DFT results

monoclinic Ge₅C [P2₁, No. 4]
functional: r2SCAN
remark: doubtful: it relaxed to a cell whose proportions differ from the given one's by over 8%
electronic density of states near the Fermi level (within about 0.4 eV): 0.216 states/eV per atom

rhombohedral PtY₈Se₃S₄ [R-3m, No. 166], neutral S antisite on the Se site, 32-atom supercell
functional: TASK
electronic density of states near the Fermi level (within about 0.4 eV): 0.398 states/eV per atom

monoclinic AuPd₈Ca₃ [Cm, No. 8], neutral Pd vacancy (site 1 of 4), 36-atom supercell
functional: rev-vdW-DF2
electronic density of states near the Fermi level (within about 0.4 eV): 0.584 states/eV per atom

orthorhombic Mo₁₃V₃ [Amm2, No. 38]
functional: r2SCAN
electronic density of states near the Fermi level (within about 0.4 eV): 0.534 states/eV per atom